Computed values

We ran GGA-PBEsol on CoCaAgH6 (space group F-43m, #216) and found that its unit cell volume is 298.6 Å³ and its number of formula units Z is 4.

We ran GGA-PBE on Al2In4P3Sb3 (space group Cm, #8) and found that its conventional cell volume is 692.6 Å³ and its number of atoms in the cell is 24.

When Ba3P3O10Cl (space group Pca21, #29) is calculated with revPBE, the cell volume V is 1230 Å³ and the number of formula units Z is 4.

We ran GGA-PBEsol on TaAlPb2O6 (space group P4/mmm, #123) and found that its unit cell volume (10 atoms) is 121.7 Å³.